Calculated properties

* ordered In<sub>0.5</sub>Ga<sub>0.5</sub>S<sub>0.5</sub>Se<sub>0.5</sub> [Pmn2<sub>1</sub>], biaxially strained by +1% in the (001) plane: DFT (PBEsol) (remark: doubtful: it relaxed to a cell whose proportions differ from the given one's by over 8%) hole mass (harmonic mean over directions) 0.464 m_e, energy relative to the unstrained cell 0.665 meV/atom, mean in-plane stress, positive in tension 0.647 GPa
* SrCa3S4 [Cmmm], holes: r2SCAN + SOC Seebeck coefficient at 600 K (doping 1e+18 per cm³) 649 μV/K, Seebeck coefficient at 600 K (doping 1e+19 per cm³) 452 μV/K, Seebeck coefficient at 600 K (doping 1e+20 per cm³) 263 μV/K, Seebeck coefficient at 600 K (doping 1e+21 per cm³) 112 μV/K
* BeSi(AsO<sub>4</sub>)<sub>2</sub> [P-4]: diffusion Monte Carlo on cohesion (with LDA's fixed nodes) cohesive energy by diffusion Monte Carlo 5.11 eV per atom
* Sr<sub>3</sub>LaNb<sub>3</sub>O<sub>12</sub> (strontium lanthanum niobium oxide) [R3]: r2SCAN+rVV10 volume 13.2 Å³/atom
* Gd-Au-Sn compound Gd<sub>2</sub>Au<sub>2</sub>Sn [P4/mbm], (110) surface, terminated by a half layer of Gd over 2 Sn and, on the other side, terminated by a half layer of Gd over Au: r2SCAN meta-GGA mean surface energy 1.15 J/m², mean tensile surface stress averaged over directions 1.2 N/m
* Hf-Ir-In compound Hf<sub>3</sub>Ir<sub>2</sub>In<sub>3</sub> [P-62m]: r2SCAN meta-GGA colour CIELAB (L*) 80, colour CIELAB (a*) -3, colour CIELAB (b*) 4, colour CIELAB (C*) 5
* CsSbClF<sub>3</sub> [I-42m], electrons: HSE06 + SOC Seebeck coefficient at 900 K (doping 1e+18 per cm³) -745 μV/K, Seebeck coefficient at 900 K (doping 1e+19 per cm³) -547 μV/K, Seebeck coefficient at 900 K (doping 1e+20 per cm³) -348 μV/K, Seebeck coefficient at 900 K (doping 1e+21 per cm³) -149 μV/K
* NiBr2 [R-3m]: r2SCAN+U+rVV10 mean electron effective mass 3.00 m_e
* Fd-3m TiW(100) [bcc (100)] on Fm-3m GeTe(100): r2SCAN+rVV10 with HSE06 band edges (remark: this method failed a lab check: a barrier's change between two metals on one substrate) electron barrier 0.42 eV, hole barrier -0.14 eV
* NaAgCdS<sub>2</sub> (sodium silver cadmium sulfide) [P3m1], (11-20) surface: r2SCAN+rVV10 surface energy 0.52 J/m2
* Se<sub>5</sub>S<sub>3</sub> [P1], under an applied pressure of 4 GPa: HSE06+D3 lowest optical phonon at the zone centre (negative if imaginary) 37.37 cm⁻¹
* Y<sub>6</sub>TeSe<sub>3</sub>S<sub>2</sub> [C2/m]: r2SCAN meta-GGA electrons per atom (filled shells, Y 4d) 2.2, electrons per atom (filled shells, Te 5s) 1.6, band centre from the Fermi level (filled shells, Te 5s) -13.10 eV, electrons per atom (filled shells, Te 5p) 4.5, band centre from the Fermi level (filled shells, Te 5p) -4.67 eV, electrons per atom (filled shells, Se 4p) 4.6